| Crystal | Space group | Case | Method | Remark | Result | experimental value |
|---|---|---|---|---|---|---|
| Mg2PbSiBi4 | I-4 | - | HISS | - | calculated band-gap energy 0.0 eV | - |
| SrZr6O2F22 | P6_3mc | Nb dopant on a Zr site, direct coordinates 0.17 0.83 0.38, Wyckoff symbol 6c | r²SCAN with HSE06 band edges | The perfect crystal gains by a distortion that a defect or a carrier set off in another calculation, so it is probably unstable at 0 K, and these numbers are for the undistorted form | number of unpaired spins in charge state +1 0.00; number of unpaired spins in charge state 0 1 | - |
| Pa(HPO3)2 | P-3m1 | - | r²SCAN+rVV10 | - | m_e* (DOS) 8.9 mₑ; electron effective density of states (Nc) at 300 K 6.6e+20 per cm³; energy of the next same-spin conduction band above the lowest conduction band 0.00 eV; opposite-spin CB edge relative to the overall CB minimum 0.32 eV; hole DOS mass m_dh 21 mₑ; valence-band effective DOS at 300 K 2.4e+21 per cm³ | - |
| beta-cristobalite-type germanium dioxide | I-42d | - | HSE06+BSE | - | lowest direct exciton binding energy 1.328 eV; spectral position of the lowest-energy bright exciton 4.682 eV; refractive index at 589 nm including excitonic effects 1.686 | GeO2 (amorphous): refractive index 1.61 (at 587.1 nm) |
| Ir2FeGa | Fm-3m | - | DFT (r2SCAN) | - | reflectivity (450 nm) 55 %; reflectivity (550 nm) 55 %; reflectivity (633 nm) 52 %; reflectivity (650 nm) 52 % | - |
| YCuAu | Cmcm | - | DFT (r2SCAN) | - | minimum Cu–Cu interatomic distance 2.36 Å; NN Cu–Au separation 2.66 Å; NN Y–Cu separation 2.94 Å | - |
| BaSrMgP2 | Cmc2_1 | valence-band holes | r²SCAN + SOC | - | S at carrier concentration 1e+18 cm⁻³ and T = 900 K 686 uV/K; S at carrier concentration 1e+19 cm⁻³ and T = 900 K 490 uV/K; S at carrier concentration 1e+20 cm⁻³ and T = 900 K 298 uV/K; S at carrier concentration 1e+21 cm⁻³ and T = 900 K 139 uV/K | - |
| Sr2CuNiN2 | Pmmm | - | DFT (r2SCAN) | - | atomic volume 17 A^3/atom | - |
| LuCoC | P4_2/mmc | - | r²SCAN + SOC | - | m_orb(Co) for M ∥ c 0.061 μ_B; local orbital moment on Co for spin quantisation along the a axis 0.071 μ_B | - |
| KSbCl6 | C2/c | - | r²SCAN+rVV10 | - | mean force-constant self-term for K 27 N/m; mean force-constant self-term for Sb 330 N/m; mean force-constant self-term for Cl 84 N/m | - |
| Ti3NbIn2 | Cmmm | - | DFT (r2SCAN) | - | DOS at the Fermi level 0.56 per eV per atom | - |
| ZrNi5B2 | P21/m | - | DFT (r2SCAN) | - | bulk modulus 222 GPa | - |
| RuNiIr | I4mm | - | DFT (r2SCAN) | - | atomic volume 13 A^3/atom | - |
| RaTiO3 | Pm-3m | - | r²SCAN+rVV10 | - | shear modulus 117 GPa; modulus of elasticity in tension 288 GPa | - |
| MoSiP3O11 | R-3c | - | r²SCAN+U | - | vib. free energy (50 K) 102 meV atom⁻¹; vib. free energy (100 K) 100 meV atom⁻¹; vib. free energy (200 K) 94 meV atom⁻¹; vib. free energy (298 K) 81 meV atom⁻¹; vib. free energy (600 K) 14 meV atom⁻¹; vib. free energy (1000 K) -125 meV atom⁻¹ | - |
| Sr0.5Pb0.5SnO3/LaAl0.5Sc0.5O3 interface, (001) orientation, at the in-plane lattice constant of GdScO3 | - | - | a dielectric-dependent hybrid + SOC | this method failed a lab check: barrier for electrons | band offset CBM(LaAl0.5Sc0.5O3) − CBM(Sr0.5Pb0.5SnO3) 2.484 eV | - |